Compound & Space group & Theory & Result \\
\hline
ordered Zr$_{1.75}$Ti$_{0.25}$N & Imm2 & GGA-PBEsol & volume of the conventional unit cell 366.5 Å³; number of atoms in the cell 24 \\
kyanite (Al2SiO5) & P-1 & r²SCAN & unit cell volume (Z = 4) 293.4 Å³ \\
AuCoFe$_{2}$ & Pmmm & EAM (force field) & cell volume V (Z = 1) 51.22 Å³ \\
Ga$_{3}$InN$_{3}$Sb & Pm & HSE & cell volume (8 atoms) 144.5 Å³ \\
MoTi & Cmmm & PET-MAD-S 1.6 (machine-learned potential) & volume of the conventional unit cell 63.95 Å³; number of formula units Z 2 \\
GeTiO$_{4}$ & P$\bar{6}$m2 & rigid-ion Morse (force field) & volume of the unit cell (12 atoms) 264.2 Å³; volume per atom 22.01 Å³ \\
TaNb2W2 & Cmcm & r²SCAN & unit-cell volume (20 atoms) 340.6 Å³ \\
CuPdSn & I4/mmm & GGA-PBE & unit-cell volume 206.3 Å³; number of atoms in the cell 12 \\
Al$_{7}$PAs$_{6}$ & R3m & PET-OMat-S (machine-learned potential) & volume of the unit cell (hexagonal axes, 42 atoms) 972.2 Å³; volume per atom 23.15 Å³ \\
GaIn$_{3}$O & Pm$\bar{3}$m & WC & volume of the unit cell 106.0 Å³; number of atoms in the cell 5 \\
Th$_{5}$Y & P$\bar{3}$m1 & LDA & unit cell volume (Z = 2) 355.3 Å³ \\
MoCuZn & P4mm & GGA-PBEsol & volume of the conventional unit cell 80.14 Å³; number of atoms in the cell 6 \\
AuSi$_{4}$P$_{2}$ & C2/m & GGA-PBEsol & cell volume V 243.2 Å³; number of atoms in the cell 14 \\
1T-nickel ditelluride & - & rev-vdW-DF2 & volume of the conventional unit cell (Z = 1) 67.94 Å³; volume per atom 22.65 Å³ \\
GaInSe$_{2}$ & P$\bar{6}$m2 & PBE+D3(BJ) & unit-cell volume 215.6 Å³; number of formula units Z 2; volume per atom 26.96 Å³ \\
AlRu$_{2}$Mo & Fm$\bar{3}$m & r²SCAN & volume of the unit cell (Z = 4) 225.2 Å³ \\